First-principles data

compound; space group; functional; result
Lu3C; Immm, orthorhombic; PET-OMat-S (machine-learned potential); lowest Γ-point phonon frequency excluding acoustic modes (imaginary reported as negative) 90.96 cm⁻¹
MgMnSc4S8; R3m, rhombohedral; r2SCAN; "3d orbital population per Mn atom (occupied states) 5.3; occupied Mn 3d band centre relative to the VBM -2.48 eV; 3d orbital population per Sc atom (occupied states) 1.5; 3p orbital population per S atom (occupied states) 5.0; occupied S 3p band centre relative to the VBM -2.74 eV"